| crystal | space group | functional | remark | result |
|---|---|---|---|---|
| HfTiN₂ (hafnium titanium nitride) | No. 123 | DFT-r2SCAN | - | magnetic moment 0.00 μB/formula unit |
| NaMn₄V₃O₁₂ (sodium manganese vanadium oxide) | No. 204 | DFT-r2SCAN | another spin order may be lower | magnetic moment 20.0 μB per formula unit |
| BiTiRuO₆ (bismuth titanium ruthenium oxide) | No. 149 | DFT-r2SCAN | - | magnetic moment 0.00 μB/formula unit |
| Th3P4-type Sm₃S₄ | - | HISS | other calculations of this phase find no net moment | net moment 16.00 μB per formula unit |